Calculated properties

trigonal Hf3Si3C4Ge2 in P3m1, No. 156
functional: rev-vdW-DF2
volume of the unit cell: 187.5 Å³
number of formula units Z: 1

C15H17ClCuN2O2 in P-1
functional: r²SCAN+rVV10
volume of the unit cell (76 atoms): 700.0 Å³

tetragonal Pd9MoV2 in P4/mmm, No. 123
functional: r²SCAN
volume of the unit cell (Z = 1): 177.6 Å³

hexagonal Sn in P6_3/mmc, No. 194
functional: GGA-PBEsol
volume of the unit cell (8 atoms): 278.7 Å³

trigonal ZnBaPH in P3m1, No. 156
functional: r²SCAN
volume of the unit cell: 77.80 Å³
number of formula units Z: 1

KTaO3 in P4mm
functional: r²SCAN
volume of the unit cell: 63.81 Å³
number of atoms in the cell: 5

monoclinic MoWO6 in Pc, No. 7
functional: r²SCAN
volume of the unit cell: 213.4 Å³
number of formula units Z: 2

monoclinic FeCuLa2O6 in P2_1/c, No. 14
functional: r²SCAN+U
volume of the unit cell (Z = 2): 236.8 Å³

orthorhombic Li2S2 in Pnnm, No. 58
functional: r²SCAN
volume of the unit cell: 148.7 Å³
number of atoms in the cell: 8

monoclinic CoLa4Sb in P2_1/m, No. 11
functional: r²SCAN
volume of the unit cell: 375.4 Å³
number of atoms in the cell: 12
volume per atom: 31.28 Å³

rocksalt MgSe
functional: r²SCAN+D3(BJ)
volume of the unit cell: 160.5 Å³
number of atoms in the cell: 8

tetragonal AlGaAgCuO4 in I-4, No. 82
functional: SevenNet-0 (machine-learned potential)
volume of the unit cell: 201.8 Å³
number of atoms in the cell: 16
volume per atom: 12.61 Å³

trigonal GeSSe in P3m1, No. 156
functional: DFT-LDA
volume of the unit cell (3 atoms): 60.18 Å³

PbIBr in Pnma
functional: GGA-PBE
volume of the unit cell: 556.3 Å³
number of formula units Z: 4

rhombohedral LuSe in R3m, No. 160
functional: r²SCAN
volume of the unit cell (hexagonal axes): 270.0 Å³
number of formula units Z: 6

monoclinic AgYGe2S4 in P2/m, No. 10
functional: r²SCAN
volume of the unit cell: 165.7 Å³
number of formula units Z: 1
volume per atom: 20.71 Å³

trigonal Zn3Mg3S2Se4 in P3m1, No. 156
functional: r²SCAN
volume of the unit cell (Z = 1): 279.0 Å³
volume per atom: 23.25 Å³

tetragonal Be2Nb2Ge in P4/mbm, No. 127
functional: r²SCAN
volume of the unit cell: 131.6 Å³
number of atoms in the cell: 10

tetragonal ordered Ga0.2Al0.8P0.4As0.6 in I-4m2, No. 119
functional: LAK
volume of the unit cell: 448.7 Å³
number of atoms in the cell: 20
volume per atom: 22.44 Å³

orthorhombic Al3Au5CoZr3 in Imm2, No. 44
functional: PET-OMat-S (machine-learned potential)
volume of the unit cell: 422.9 Å³
number of atoms in the cell: 24

monoclinic TiLa2CaO6 in C2/m, No. 12
functional: GGA-PBEsol
volume of the unit cell: 267.0 Å³
number of atoms in the cell: 20
volume per atom: 13.35 Å³

monoclinic VBaAs2O8 in C2/m, No. 12
functional: PET-OMat-S (machine-learned potential)
volume of the unit cell: 369.5 Å³
number of formula units Z: 2
volume per atom: 15.39 Å³

orthorhombic Ir5Fe in Cmmm, No. 65
functional: r²SCAN+rVV10
volume of the unit cell (Z = 2): 165.5 Å³

orthorhombic SnSi4Ge5 in Imm2, No. 44
functional: SCAN
volume of the unit cell: 451.9 Å³
number of formula units Z: 2

tetragonal Ga2In in I4/mmm, No. 139
functional: r²SCAN
volume of the unit cell (6 atoms): 124.5 Å³
volume per atom: 20.75 Å³

IrNi5Cu2Al8 in Cmmm
functional: SevenNet-l3i5 (machine-learned potential)
volume of the unit cell: 402.4 Å³
number of atoms in the cell: 32

Ta3Pd in Pm-3n
functional: MS-B86bl
volume of the unit cell: 136.4 Å³
number of formula units Z: 2

orthorhombic CrYGe2 in Cmcm, No. 63
functional: PET-OMat-S (machine-learned potential)
volume of the unit cell: 320.2 Å³
number of atoms in the cell: 16
volume per atom: 20.01 Å³

tetragonal Zn4HgTe5 in I-4m2, No. 119
functional: GGA-PBEsol
volume of the unit cell: 582.7 Å³
number of formula units Z: 2

BePt4S5 in I-4m2
functional: r²SCAN
volume of the unit cell: 356.2 Å³
number of formula units Z: 2

tetragonal MoKLiO4 in I-4, No. 82
functional: SevenNet-0 (machine-learned potential)
volume of the unit cell: 277.0 Å³
number of formula units Z: 2
volume per atom: 19.78 Å³

tetragonal ordered Zr0.5Ti0.5ZnCuIn in P-4m2, No. 115
functional: HSE
volume of the unit cell: 132.8 Å³
number of atoms in the cell: 8
volume per atom: 16.60 Å³